Formula; Space group; System; Functional; Surface ionization energy [eV]
AlAsO4 (aluminum orthoarsenate); I-4; (100)-oriented surface, O-terminated, with O and AlAs beneath, from the bulk band edges; HSE; 11.42
RuSbTe; P21; (010)-oriented surface, Te-terminated, with Ru beneath, from the bulk band edges; r²SCAN; 5.00
ZrCl4; P2/c; (010) surface, ending in 2 Cl over Zr, from the bulk band edges; r2SCAN+rVV10; 8.41
GdLuO3; Pnma; (110)-oriented surface, terminated by Gd (out of GdO), with O, O (out of GdO), O, 2 Lu, O, GdO, O, O, GdO and O beneath, from the bulk band edges; HSE; 5.06
Sr4RuO6; R-3c; (10-11)-oriented surface, O-terminated, with 2 Sr beneath, from the bulk band edges; HSE; 2.73
ScRhO3; P21/c; (10-1)-oriented surface, terminated by half a plane of O, with Sc beneath, from the bulk band edges; r²SCAN; 4.85
YPSe3S; P-1; (011)-oriented surface, Se-terminated, with S beneath, from the bulk band edges; HSE; 6.37
Cu2ZnSiTeSe3; Cm; (110)-oriented surface, terminated by half a plane of Zn, with Se beneath, from the bulk band edges; r²SCAN; 5.13
Na2SO4·8H2O; P-1; (111) surface, ending in half a plane of O2H2 over NaH2, from the bulk band edges; r2SCAN+rVV10; 7.36
Li2FeSiO4; Pmn21; (010) surface, ending in 2 Li over 2 O, from the bulk band edges; HSE; 4.61
Ga2AlPAs2; Imm2; (010)-oriented surface, slab thickness = 17.8 Å; HLE16; 6.50
SrIn2O4 (strontium indium oxide); Pnma; (001)-oriented surface; r2SCAN+rVV10; 5.60
SrB4S7; Pmn21; (010)-oriented surface, terminated by 2 S, with SrB2S beneath, from the bulk band edges; r²SCAN; 5.82
Sr2MgRhO6; I4/m; (110)-oriented surface, O-terminated, with MgRhO2 beneath, from the bulk band edges; HSE; 6.72
TiMnIrGe; F-43m; (111)-oriented surface, Ti-terminated, with Ir beneath, from the bulk band edges; r²SCAN; 3.32
MgZnSe2; P3m1; (10-12) surface, ending in half a plane of Mg over Se, from the bulk band edges; HSE; 6.81